Calculated properties

compound, space group, method, remark, result
InGa₃S₆, P1, r²SCAN, -, conduction-band effective mass 0.26 mₑ
"amorphous germanium-antimony-tellurium-sulfur (28 at.% Ge, 36 at.% Sb, 17 at.% Te and 19 at.% S)", -, r2SCAN+rVV10, a learned potential made the glass, density d 5.22 g/cc